Computed values

Calculations on the (100) surface of PdNb2O6 [C2/c] with r2SCAN+U yield a surface ionization potential of 5.8 eV.